[r2SCAN+rVV10] silver(111) in contact with B-terminated aluminium diboride-structured hafnium diboride (0001): reversible work per unit area to separate the interface into two free surfaces = 2.86 J/m2, work of adhesion Wad (at most 2γ_metal) = 2.48 J/m2, Young's contact angle = 0 °, interfacial spacing d = 2.17 angstrom
[r2SCAN+rVV10] cubic cadmium selenide (110) covered by lanthanum yttrium oxide (100), lattice match 2: work per unit area to separate the interface into two free surfaces = 1.10 J/m2, shortest nearest-neighbour distance across the interface = 2.17 angstrom, interfacial dipole = -1.11 eV
[r2SCAN+rVV10] lead fluoride (110) covered by thallium fluoride (001): work per unit area to separate the interface into two free surfaces = 0.33 J/m2, shortest nearest-neighbour distance across the interface = 2.69 angstrom, interfacial dipole = -0.20 eV
[r2SCAN+rVV10] aluminum(111) in contact with spinel-structured zinc gallate (001) (remark: this method failed its lab check): reversible work per unit area to separate the interface into two free surfaces = 1.20 J/m2, work of adhesion Wad (at most 2γ_metal) = 1.20 J/m2, Young's contact angle = 81 °
[r2SCAN+rVV10] boron(11-20) covered by silica(100) (P4_12_12), lattice match 4: work per unit area to separate the interface into two free surfaces = 3.22 J/m2, shortest nearest-neighbour distance across the interface = 1.44 angstrom, interfacial dipole = 2.77 eV
[r2SCAN+rVV10] P63/mmc Hf(10-11) on P21212 As2SO6(001) (remark: this method failed a lab check: work of separation): work per unit area to separate the interface into two free surfaces = 4.19 J/m2
[r2SCAN+rVV10] cuprous oxide (110) covered by SrN6(011): work per unit area to separate the interface into two free surfaces = 0.67 J/m2, shortest nearest-neighbour distance across the interface = 1.83 angstrom, interfacial dipole = -0.12 eV
[r2SCAN+rVV10] gold(001) in contact with Mo-terminated rhombohedral MoB2-structured molybdenum diboride (0001): reversible work per unit area to separate the interface into two free surfaces = 3.74 J/m2, work of adhesion Wad (at most 2γ_metal) = 2.79 J/m2, Young's contact angle = 0 °, interfacial spacing d = 2.16 angstrom